First-principles data

According to GGA-PBEsol, HfTiIr₂Co₂Ga₂ (space group #115) has a net magnetic moment of 0.25 μB per atom.